First-principles data

a hydrogen-like model (on r²SCAN+rVV10's band mass) predicts that Li on Be's site in CdBe4Te5 [I-4m2] (remark: a hydrogen-like estimate) has an acceptor ionisation energy (EA − EV) of 0.09 eV and a depth of the defect's deepest level from the nearer band edge of 0.09 eV.

r²SCAN, against HSE06's band edges predicts that Ge on Se's site in Cu3POSe3 [Cm] has an acceptor ionisation energy (EA − EV) of 0.11 eV and a depth of the defect's deepest level from the nearer band edge of 0.41 eV.

r²SCAN, against HSE06's band edges predicts that O_i in clinoenstatite (MgSiO3) [P2_1/c] has an acceptor ionisation energy (EA − EV) of 2.67 eV and a depth of the defect's deepest level from the nearer band edge of 3.22 eV.

a hydrogen-like model (on r²SCAN+rVV10's band mass) predicts that Na_Zn in Zn2CdSe3 [Cc] (remark: a hydrogen-like estimate) has an acceptor ionisation energy (EA − EV) of 0.08 eV and a depth of the defect's deepest level from the nearer band edge of 0.08 eV.